| formula | symmetry | method | remark | result |
|---|---|---|---|---|
| Hf5MoSi4 | P4/m | r²SCAN | - | cell volume 172.4 Å³; number of formula units Z 1; volume per atom 17.24 Å³ |
| tetragonal Pb1 S1 Se1 Sn2 Te1 | I4mm, #107 | MACE-MPA-0 (machine-learned potential) | - | cell volume V (12 atoms) 355.7 Å³ |
| In3Ga2P3Sb2 | R3m | r²SCAN | - | cell volume V (hexagonal axes) 810.6 Å³; number of formula units Z 3; volume per atom 27.02 Å³ |
| In4SiGeS2Te4 | Amm2 | PET-MAD-S 1.6 (machine-learned potential) | - | conventional cell volume (24 atoms) 642.3 Å³ |
| hexagonal Ag5 La1 | P6/mmm, #191 | MACE-MPA-0 (machine-learned potential) | - | unit cell volume 131.9 Å³; number of atoms in the cell 6 |
| Ag | - | PBEsol | - | volume of the unit cell 66.49 Å³; number of atoms in the cell 4 |
| tetragonal Cd1 Os5 Ti6 | P4/mmm, #123 | r²SCAN | - | unit cell volume 182.9 Å³; number of formula units Z 1 |
| tetragonal As1 Ga4 Sb3 | I$\bar{4}$2m, #121 | r2SCAN-L | - | unit cell volume (16 atoms) 434.9 Å³; volume per atom 27.18 Å³ |
| rhombohedral Ag3 Fr3 Sb2 | R$\bar{3}$m, #166 | r²SCAN | - | volume of the unit cell (hexagonal axes) 947.0 Å³; number of atoms in the cell 24 |
| VCoSi | F-43m | PBEsol | - | unit cell volume (12 atoms) 154.1 Å³ |
| monoclinic Au2 Hg1 S3 Se1 Si1 | Cm, #8 | r²SCAN | - | unit cell volume 382.9 Å³; number of formula units Z 2; volume per atom 23.93 Å³ |
| Ta8N5 | P4/mmm | MACE-MPA-0 (machine-learned potential) | - | cell volume V (Z = 1) 162.6 Å³ |
| gamma-Ge3N4 | Fd-3m | PBEsol | - | unit cell volume 557.4 Å³; number of atoms in the cell 56 |
| tetragonal Fe1 Si1 Ta4 | P4/mcc, #124 | r²SCAN | - | unit cell volume (Z = 2) 191.8 Å³ |
| tetragonal O4 Si1 Sn1 | I$\bar{4}$, #82 | PW91 | - | unit cell volume 221.5 Å³; number of atoms in the cell 12 |
| orthorhombic Ag5 Cu1 Sc4 | Cmmm, #65 | HSE06 | - | volume of the conventional unit cell 379.1 Å³; number of atoms in the cell 20 |
| cubic Np1 O12 Rb4 U3 | Im$\bar{3}$m, #229 | r2SCAN+U | - | volume of the unit cell (Z = 2) 649.6 Å³; volume per atom 16.24 Å³ |
| monoclinic C3 Nb1 Ta2 | C2/m, #12 | TM | - | unit cell volume 132.7 Å³; number of atoms in the cell 12 |
| YIn4N5 | Cmc21 | r²SCAN | - | volume of the conventional unit cell (Z = 4) 642.4 Å³ |
| monoclinic Al1 Na3 S3 | P2$_1$/c, #14 | r²SCAN | - | unit cell volume (Z = 4) 621.9 Å³; volume per atom 22.21 Å³ |
| BaPtF6 | R-3 | r²SCAN | - | unit cell volume (hexagonal axes) 341.3 Å³; number of atoms in the cell 24 |
| orthorhombic Au1 Mg3 Sn1 | Pmma, #51 | r²SCAN | - | cell volume 216.1 Å³; number of formula units Z 2 |
| CuCo2AlO4 | C2/m | PBE | - | volume of the unit cell 164.8 Å³; number of atoms in the cell 16 |
| orthorhombic Se2 Ti1 | Pbcn, #60 | GFN1-xTB (tight binding) | doubtful: it relaxed to a cell whose proportions differ from the given one's by over 8% | volume of the conventional unit cell (Z = 4) 239.2 Å³ |
| trigonal As3 Ga2 In2 Sb1 | P3m1, #156 | r²SCAN | - | unit cell volume 217.5 Å³; number of formula units Z 1 |
| cubic Ga1 Ir1 Mg1 Ti1 | F$\bar{4}$3m, #216 | r²SCAN | - | cell volume V (Z = 4) 238.7 Å³ |
| tetragonal Cd2 Cs1 Rb1 Sb2 | P4mm, #99 | r²SCAN | - | cell volume V (6 atoms) 216.4 Å³; volume per atom 36.07 Å³ |
| orthorhombic Hf1 O2 | Pca2$_1$, #29 | PBEsol | - | conventional cell volume 132.2 Å³; number of formula units Z 4 |
| orthorhombic C1 Cr2 Mo1 | Cmcm, #63 | r²SCAN | - | cell volume (Z = 4) 167.6 Å³; volume per atom 10.48 Å³ |
| Cs2LiAsO4 | Cmc21 | r²SCAN | - | cell volume V 601.3 Å³; number of atoms in the cell 32; volume per atom 18.79 Å³ |
| tetragonal Li2 Pt2 U1 | I4/mmm, #139 | r²SCAN | - | volume of the unit cell (10 atoms) 173.4 Å³; volume per atom 17.34 Å³ |
| Li5In4 | P-3m1 | PBEsol | - | unit cell volume 168.7 Å³; number of atoms in the cell 9 |